{"compound": "GaMnPd2", "space_group": "#225", "system": "under 5 GPa", "method": "DFT (r2SCAN)", "density of electronic states g(E) within roughly 0.2 eV on either side of the Fermi level [states/eV per atom]": 0.423, "Fermi velocity averaged over the Fermi surface [10⁵ m/s]": 7.745, "spin polarization near E_F [%]": -18.93, "maximum spin magnetic moment on a single atom [μB]": 4.064}
{"compound": "ZrGe (zirconium monogermanide)", "space_group": "#63", "system": "(001) plane strained biaxially by +3%", "method": "DFT-PBEsol", "density of electronic states g(E) within roughly 0.2 eV on either side of the Fermi level [states/eV per atom]": 0.345, "Fermi velocity averaged over the Fermi surface [10⁵ m/s]": 4.258, "total energy per atom referenced to zero strain [meV per atom]": 22.87, "average of the two in-plane principal stresses (tension taken as positive) [GPa]": 6.365}
{"compound": "Mo2Ti", "system": "thin (110)-oriented layer, approximately 11 Å thick, with Ta on the outermost Ti sites", "method": "optB88-vdW", "remark": "doubtful", "density of electronic states g(E) within roughly 0.2 eV on either side of the Fermi level [states/eV per atom]": 0.778}